Computed values

We ran HSE06 on CuTa2O6 (P-1, #2) and found that its sizes of the largest moments within atomic spheres (Cu) is 0.77 μB.